Computed values

Crystal; Symmetry; Theory; Result
orthorhombic NbFeGe; Pnma, #62; PET-OMat-S (machine-learned potential); "conventional cell volume 173.3 Å³; number of atoms in the cell 12; volume per atom 14.44 Å³"
orthorhombic Pt₃Se₂; Pnnm, #58; r²SCAN+rVV10; "conventional cell volume (Z = 2) 182.9 Å³; volume per atom 18.29 Å³"
tetragonal Ta₆RhSb; P4̄m2, #115; hybrid DFT (HSE06); "unit cell volume 281.7 Å³; number of atoms in the cell 16; volume per atom 17.61 Å³"
orthorhombic RuFeCd₂O₆; Cmcm, #63; PBE+U; unit cell volume (40 atoms) 703.6 Å³
TiNbC2; P-6m2; rMS-RPBEl; "unit cell volume 50.82 Å³; number of formula units Z 1; volume per atom 12.71 Å³"
monoclinic Mg₃WN₄; Pm, #6; DFT (r2SCAN); unit cell volume (80 atoms) 1032 Å³
tetragonal Ti₂Ga₃; P4/m, #83; DFT-PBEsol; "unit-cell volume 151.9 Å³; number of formula units Z 2"
K3La3PaS8; R-3m; r²SCAN+rVV10; cell volume V (hexagonal axes, Z = 3) 1360 Å³
rhombohedral TiAlGa₂O₆; R3, #146; DFT-PBEsol; "unit-cell volume (hexagonal axes, Z = 3) 290.8 Å³; volume per atom 9.694 Å³"
monoclinic Cu₂ZnIn₂SeS₄; Cm, #8; DFT (r2SCAN); "volume of the unit cell 430.6 Å³; number of formula units Z 2"
tetragonal W₂Ni; I4/mcm, #140; DFT (r2SCAN); "unit-cell volume 168.7 Å³; number of formula units Z 4; volume per atom 14.06 Å³"
orthorhombic ScSe₃; Cmcm, #63; rev-vdW-DF2; "unit-cell volume (16 atoms) 338.4 Å³; volume per atom 21.15 Å³"
rhombohedral La₃Au₃Bi₂AsH₃; R3, #146; SCAN; unit cell volume (hexagonal axes, Z = 3) 738.9 Å³
monoclinic TeS₂; C2, #5; HSE06+D3; "cell volume 177.1 Å³; number of atoms in the cell 6; volume per atom 29.52 Å³"
tetragonal LaAgTe; P4/nmm, #129; DFT (r2SCAN); unit-cell volume (6 atoms) 178.4 Å³
monoclinic Cd₂BrCl₃; Pm, #6; r²SCAN+rVV10; "unit cell volume 154.9 Å³; number of atoms in the cell 6"